We ran r²SCAN on AlPS [Pnma] and found that its shear modulus G is 27 GPa and its modulus of elasticity in tension is 63 GPa.

We ran r2SCAN+U on MnScO3 [P63cm] and found that its shear modulus G is 78.5 GPa, its modulus of elasticity in tension is 207 GPa, its Poisson's ratio is 0.32, its D_calc is 4.47 g/cm³, its bulk modulus −V(∂P/∂V) is 186 GPa and its universal anisotropy index (5G_V/GR + KV/KR − 6) is 0.88. In experiments on MnScO3 (P63cm), the density is 4350 kg/m³, or 4.35 g/cm³.

When ZnSO3·5H2O [P1] is calculated with r2SCAN+rVV10, the shear modulus G is 18 GPa and the modulus of elasticity in tension is 47 GPa.

We ran r²SCAN on MgRhAl4 [Pmma] and found that its shear modulus G is 52.8 GPa, its modulus of elasticity in tension is 133 GPa, its Poisson's ratio is 0.26, its D_calc is 3.80 g/cm³, its bulk modulus −V(∂P/∂V) is 94.0 GPa and its universal anisotropy index (5G_V/GR + KV/KR − 6) is 0.30.

When AgAuGa4 [P4/mmm] is calculated with r²SCAN, the shear modulus G is 13.5 GPa, the modulus of elasticity in tension is 38.1 GPa, the Poisson's ratio is 0.42, the D_calc is 8.47 g/cm³, the bulk modulus −V(∂P/∂V) is 76.2 GPa and the universal anisotropy index (5G_V/GR + KV/KR − 6) is 2.1.

We ran r²SCAN on elpasolite Rb2NaGaF6 and found that its shear modulus G is 29 GPa and its modulus of elasticity in tension is 73 GPa.

We ran r²SCAN on La2FeAgN [P4/mmm] and found that its shear modulus G is 38.8 GPa, its modulus of elasticity in tension is 101 GPa, its Poisson's ratio is 0.31, its D_calc is 7.18 g/cm³, its bulk modulus −V(∂P/∂V) is 85.6 GPa and its universal anisotropy index (5G_V/GR + KV/KR − 6) is 1.1.

When YMg8Cu4 [I4/mmm] is calculated with r²SCAN, the shear modulus G is 28.3 GPa, the modulus of elasticity in tension is 73.5 GPa, the Poisson's ratio is 0.30, the D_calc is 3.73 g/cm³, the bulk modulus −V(∂P/∂V) is 60.4 GPa and the universal anisotropy index (5G_V/GR + KV/KR − 6) is 0.91.

We ran r2SCAN+rVV10 on GdSb17As6TeS35 [P1] and found that its shear modulus G is 15 GPa and its modulus of elasticity in tension is 36 GPa.

We ran r²SCAN on RbCu2VS4 [Ama2] and found that its shear modulus G is 13 GPa and its modulus of elasticity in tension is 33 GPa.

We ran r2SCAN+rVV10 on Zr6BI12 [R-3] and found that its shear modulus G is 17.6 GPa, its modulus of elasticity in tension is 41.7 GPa, its Poisson's ratio is 0.18, its D_calc is 5.58 g/cm³, its bulk modulus −V(∂P/∂V) is 21.6 GPa and its universal anisotropy index (5G_V/GR + KV/KR − 6) is 0.13.

When LaYNi2Ga2 [P-3m1] is calculated with r²SCAN, the shear modulus G is 16.0 GPa, the modulus of elasticity in tension is 45.2 GPa, the Poisson's ratio is 0.41, the D_calc is 6.75 g/cm³, the bulk modulus −V(∂P/∂V) is 77.8 GPa and the universal anisotropy index (5G_V/GR + KV/KR − 6) is 1.3.

We ran r²SCAN on Mg2NiPdGa4 [Amm2] and found that its shear modulus G is 36.0 GPa, its modulus of elasticity in tension is 95.8 GPa, its Poisson's ratio is 0.33, its D_calc is 6.35 g/cm³, its bulk modulus −V(∂P/∂V) is 93.9 GPa and its universal anisotropy index (5G_V/GR + KV/KR − 6) is 0.93.

When CaZn2WN4 [Pmn21] is calculated with r²SCAN, the shear modulus G is 49.3 GPa, the modulus of elasticity in tension is 131 GPa, the Poisson's ratio is 0.33, the D_calc is 6.33 g/cm³, the bulk modulus −V(∂P/∂V) is 128 GPa and the universal anisotropy index (5G_V/GR + KV/KR − 6) is 0.39.

We ran r²SCAN on Sc2Zr [C2/c] and found that its shear modulus G is 37.0 GPa, its modulus of elasticity in tension is 93.5 GPa, its Poisson's ratio is 0.26, its D_calc is 4.15 g/cm³, its bulk modulus −V(∂P/∂V) is 66.1 GPa and its universal anisotropy index (5G_V/GR + KV/KR − 6) is 0.05.

When Hf15CdSi16 [Cm] is calculated with r²SCAN, the shear modulus G is 87 GPa and the modulus of elasticity in tension is 218 GPa.

When DyMgAg [P-62m] is calculated with r²SCAN, the shear modulus G is 19.0 GPa, the modulus of elasticity in tension is 51.8 GPa, the Poisson's ratio is 0.36, the D_calc is 7.03 g/cm³, the bulk modulus −V(∂P/∂V) is 63.0 GPa and the universal anisotropy index (5G_V/GR + KV/KR − 6) is 2.6.

When Sr4SiAs4 [P-43n] is calculated with r2SCAN+rVV10, the shear modulus G is 31.0 GPa, the modulus of elasticity in tension is 76.8 GPa, the Poisson's ratio is 0.24, the D_calc is 4.39 g/cm³, the bulk modulus −V(∂P/∂V) is 48.9 GPa and the universal anisotropy index (5G_V/GR + KV/KR − 6) is 0.15.

We ran r2SCAN+rVV10 on Mg(BC4N4)2·2H2O [I-42d] and found that its shear modulus G is 7.2 GPa, its modulus of elasticity in tension is 19.6 GPa, its Poisson's ratio is 0.36, its D_calc is 1.41 g/cm³, its bulk modulus −V(∂P/∂V) is 22.7 GPa and its universal anisotropy index (5G_V/GR + KV/KR − 6) is 0.79.

We ran r²SCAN on Ta3FeRu2 [Cmmm] and found that its shear modulus G is 87.2 GPa, its modulus of elasticity in tension is 234 GPa, its Poisson's ratio is 0.34, its D_calc is 14.4 g/cm³, its bulk modulus −V(∂P/∂V) is 250 GPa and its universal anisotropy index (5G_V/GR + KV/KR − 6) is 0.04.

We ran r2SCAN+rVV10 on AuTe2I [Pmma] and found that its shear modulus G is 15.1 GPa, its modulus of elasticity in tension is 40.1 GPa, its Poisson's ratio is 0.33, its D_calc is 7.76 g/cm³, its bulk modulus −V(∂P/∂V) is 37.3 GPa and its universal anisotropy index (5G_V/GR + KV/KR − 6) is 2.0.

We ran r2SCAN+U on Li2CeMnO4 [I-4m2] and found that its shear modulus G is 47 GPa and its modulus of elasticity in tension is 120 GPa.

When ScRhSi [Pnma] is calculated with GGA-PBEsol, the shear modulus G is 79 GPa and the modulus of elasticity in tension is 204 GPa.

We ran r2SCAN+U on K2MnF6 [Fm-3m] and found that its shear modulus G is 11.5 GPa, its modulus of elasticity in tension is 29.7 GPa, its Poisson's ratio is 0.29, its D_calc is 3.06 g/cm³, its bulk modulus −V(∂P/∂V) is 23.7 GPa and its universal anisotropy index (5G_V/GR + KV/KR − 6) is 0.05. As measured, K2MnF6 (Fm-3m) has a density of 2.891 g/cm³ (cubic, K2PtCl6 type, X-ray diffraction).